r²SCAN0 predicts that beryllonite (sodium beryllium phosphate) [P2_1/c] has a calculated direct band gap of 8.95 eV.